First-principles data

Within r²SCAN, La2S6ScTi [No. 14] is found to have a TCW of 11 K.